Simulation summary

r²SCAN predicts that CrNaSe2 (R-3m) has a unit cell volume (hexagonal axes) of 248.6 Å³ and a number of atoms in the cell of 12. MACE-MPA-0 (machine-learned potential) gives Ga2InGdO6 (Cm) a volume of the conventional unit cell (20 atoms) of 260.0 Å³ and a volume per atom of 13.00 Å³. r²SCAN gives PtPdNi6 (Fm-3m) a cell volume V of 378.2 Å³ and a number of atoms in the cell of 32. GGA-PBEsol predicts that Si2As2O (Cmc2_1) has a volume of the unit cell (Z = 4) of 395.1 Å³. SevenNet-l3i5+D3(BJ) (machine-learned potential) gives CdSn2ZnO4 (Imm2) a unit cell volume of 263.5 Å³ and a number of formula units Z of 2. GGA-PBEsol gives PtTiSi (P6_3mc) a cell volume of 90.06 Å³, a number of formula units Z of 2 and a volume per atom of 15.01 Å³. EAM (force field) predicts that Ti (Pm-3n) has a unit cell volume (8 atoms) of 146.0 Å³. MACE-MPA-0 (machine-learned potential) predicts that Sn2BaO3 (C2/c) has a conventional cell volume (Z = 4) of 531.0 Å³. r2SCAN+rVV10 gives CoB (cobalt monoboride) (Pnma) a cell volume (8 atoms) of 60.12 Å³. r²SCAN gives Re2Y (P6_3/mmc) a unit cell volume (Z = 4) of 222.8 Å³. LDA predicts that YTe (P63/mmc) has a cell volume (Z = 2) of 110.9 Å³. r2SCAN+U gives Mn3Ni11O16 (C2/m) a cell volume (60 atoms) of 586.8 Å³. r²SCAN gives Zn5Rh4Ge (C2/m) a unit cell volume (20 atoms) of 272.0 Å³. PET-OMat-S (machine-learned potential) predicts that TaScGe4 (F222) has a unit cell volume of 415.0 Å³ and a number of atoms in the cell of 24. AM05 gives InMgCa (Pnma) a cell volume (12 atoms) of 325.8 Å³ and a volume per atom of 27.15 Å³. r²SCAN predicts that BaTiN2 (Pbca) has a cell volume (64 atoms) of 1089 Å³. GGA-PBEsol predicts that CdHg3S2TeSe (Imm2) has a cell volume (32 atoms) of 907.1 Å³. r²SCAN gives Cr3V3Si2 (R32) a cell volume (hexagonal axes, Z = 3) of 286.3 Å³ and a volume per atom of 11.93 Å³. r²SCAN predicts that Ga3Mo4Y2C3 (C2/c) has a volume of the unit cell (48 atoms) of 711.8 Å³. MACE-MPA-0 (machine-learned potential) predicts that Al3RuCo2 (P4/mmm) has a cell volume V of 73.96 Å³ and a number of formula units Z of 1. GGA-PBEsol predicts that InV2O6 (C2/m) has a conventional cell volume (Z = 2) of 204.0 Å³ and a volume per atom of 11.33 Å³. PET-OMat-S (machine-learned potential) gives GaPdAg (P-6m2) a unit cell volume (Z = 1) of 49.32 Å³. r²SCAN predicts that PtY6Se5 (C2/m) has a cell volume of 588.5 Å³ and a number of atoms in the cell of 24. r²SCAN gives VSc2CoN4 (P-1) a cell volume of 164.2 Å³ and a number of atoms in the cell of 16. PBE+D3(BJ) gives Zr3SnS8 (Imm2) a unit cell volume (Z = 2) of 522.8 Å³. r²SCAN gives ZnRu2O6 (P321) a unit cell volume (27 atoms) of 275.4 Å³ and a volume per atom of 10.20 Å³. r²SCAN gives Sr2PN3 (Cmce) a volume of the conventional unit cell (Z = 8) of 693.1 Å³. GGA-PBEsol predicts that AgRbCsSbCl6 (F-43m) has a cell volume (Z = 4) of 1170 Å³ and a volume per atom of 29.24 Å³. GGA-PBEsol predicts that FeNi3 (I4/mmm) has a volume of the conventional unit cell (8 atoms) of 84.65 Å³. r²SCAN predicts that alpha-Pd3Mg has a unit cell volume of 243.0 Å³ and a number of atoms in the cell of 16. GGA-PBE gives Cu3Au-type SnPt3 a cell volume (4 atoms) of 67.90 Å³ and a volume per atom of 16.97 Å³. PET-MAD-S 1.6 (machine-learned potential) predicts that Sn3C2Ge (P3m1) has a unit cell volume of 117.5 Å³ and a number of formula units Z of 1.